monoclinic K3MnZr2S6 [C2/m, monoclinic] by DFT (r2SCAN) => volume 23 Å³/atom
BaPd2Ge [Cmcm] by DFT (r2SCAN) => interband ε2 (0.5 eV) 31, interband ε2 (0.75 eV) 19, interband ε2 (1 eV) 20, interband ε2 (1.25 eV) 20, interband ε2 (1.5 eV) 13, interband ε2 (2 eV) 11
rhombohedral MoTeS [R3m, rhombohedral] by r2SCAN and r2SCAN+rVV10 (remark: signs depend on the cell's orientation) => ions' part of the Pockels coefficient (r33) -1.13 pm/V, ions' part of the Pockels coefficient (r13) -0.22 pm/V, ions' part of the Pockels coefficient (r51) -0.19 pm/V, ions' part of the Pockels coefficient (r22) 0.13 pm/V
hexagonal tungsten sulfide selenide (WSeS) [P-6m2, hexagonal] by r2SCAN+rVV10 => energy above hull 13 meV/atom, cohesive energy 5.48 eV/atom, density 8.44 g/cm³, formation energy with spin-orbit coupling -0.728 eV/atom
trigonal CaMgPt2Ge2 [P-3m1, trigonal] by DFT (r2SCAN) => absorption of a small sphere in water (400 to 700 nm) 25 μm²/μm³, absorption of a small sphere in water (700 to 1350 nm) 4.7 μm²/μm³
orthorhombic Mo2C(010)/monoclinic Te2O5(001) interface by r2SCAN+rVV10 (remark: this method failed a lab check: work of separation) => work of separation 2.55 J/m²
Rb3NaNp3S8 [R-3m] by r2SCAN+rVV10 => band centre from the valence band top (filled shells, S 3p) -1.91 eV
orthorhombic CaMnHf2Se6 [Fdd2, orthorhombic] by DFT (r2SCAN) => largest atomic moment 4.42 μB, magnetisation 0.00 T, lead of parallel spins over the best other order -2 meV per magnetic atom
La2PtAu3Sn4 [P-4m2] by DFT (r2SCAN) => unscreened plasma energy of free electrons 4.52 eV, least unscreened plasma energy over polarisations 3.40 eV, lowest plasmon 11.85 eV, plasmonic quality −ε1/ε2 at 633 nm 0.14, sunlight absorbed by an opaque piece 41 %, daylight through a 10 nm film 26 %
tetragonal ZnAlReO3N(211) surface [P-4m2, tetragonal] by DFT (r2SCAN) (remark: may be polar) => surface energy 1.8 J/m2
cubic HfCoRuGa [F-43m, cubic] by DFT (r2SCAN) => states at the Fermi level 0.077 per eV per atom
Ga3O3N [Pm] by r2SCAN with spin–orbit coupling => valence spin splitting 0.00 meV, conduction spin splitting 0.00 meV
ZnHg2SSe2 [Cmc21] by hybrid DFT (HSE06) => computed band gap 0.8 eV
monoclinic Ni2Pd6Pt [C2/m, monoclinic] by DFT (r2SCAN) => states at Fermi level with spin-orbit coupling 0.91 per eV per atom
monoclinic HfO2 [P21/c], S on O's site next to W on Hf's site by DFT (r2SCAN) (remark: S_O–W_Hf(+6) may not be converged; the host may rearrange around S_O–W_Hf(+6); a level of S_O–W_Hf may be missing) => transition level above valence band (+6/+4) 0.34 eV
monoclinic ZnBeGe2N4 [Pc, monoclinic], temperature: 300, grain: 20 by DFT (r2SCAN) => lattice thermal conductivity in its best direction at 300 K by the Boltzmann equation in r2SCAN 45.25 W/(m K), mean lattice thermal conductivity with one isotope of each element at 300 K by the Boltzmann equation in r2SCAN 47.93 W/(m K), share of the heat-carrying phonons' scattering that is by four-phonon collisions at 300 K by the Boltzmann equation in r2SCAN 2.1 %, free path beyond which half of the heat is carried at 300 K by the Boltzmann equation in r2SCAN 230.7 nm, lattice thermal conductivity along a at 300 K by the Boltzmann equation in r2SCAN 40.43 W/(m K), lattice thermal conductivity along b at 300 K by the Boltzmann equation in r2SCAN 43.54 W/(m K)